Computed values

Y3Ru2Ga9 (space group Immm, #71)
functional: r²SCAN
formation enthalpy: -0.64 eV atom⁻¹

CrNi9Zn2 (space group P4/mmm)
functional: r²SCAN
formation enthalpy: -0.08 eV atom⁻¹